{"formula": "PtO2", "sg": "P63mc", "xc": "r2SCAN and r2SCAN+rVV10", "remark": "signs depend on the cell's orientation", "ions' part of the Pockels coefficient (r33) [pm/V]": -0.05, "ions' part of the Pockels coefficient (r51) [pm/V]": 0.03, "ions' part of the Pockels coefficient (r13) [pm/V]": 0.00}
{"formula": "Be2SnSiP4", "sg": "I-4", "xc": "DFT (r2SCAN)", "remark": "signs depend on the cell's orientation", "ions' part of the Pockels coefficient (r63) [pm/V]": 0.00, "ions' part of the Pockels coefficient (r41) [pm/V]": 0.34, "ions' part of the Pockels coefficient (r51) [pm/V]": -0.05, "ions' part of the Pockels coefficient (r13) [pm/V]": -0.14}